* MnLi<sub>2</sub>Cl<sub>4</sub> (space group Cmmm): PBEsol (remark: other calculations of this phase find no net moment) total magnetic moment per formula unit 5.00 μB
* CrTi<sub>3</sub>Ag<sub>3</sub>O<sub>8</sub> (space group R-3m): PBE+U (remark: another spin order may be lower) total magnetic moment per formula unit 3.0 μB
* Mo<sub>3</sub>VO<sub>11</sub>F (space group P1): r2SCAN+U total magnetic moment per formula unit 0.00 μB
* MgSnN2 (space group I-42d): r2SCAN+rVV10 total magnetic moment per formula unit 0.00 μB
* AlGeSbO6 (space group P42nm): r2SCAN+rVV10 total magnetic moment per formula unit 0.00 μB
* IrLu<sub>6</sub>O<sub>12</sub> (space group R-3): r2SCAN+D3(BJ) (remark: other calculations of this phase find no net moment) total magnetic moment per formula unit 3.00 μB
* MoPO4 (space group Pnma, orthorhombic): r2SCAN+U total magnetic moment per formula unit 0.00 μB
* Y2AuAl (space group Amm2): r2SCAN total magnetic moment per formula unit 0.00 μB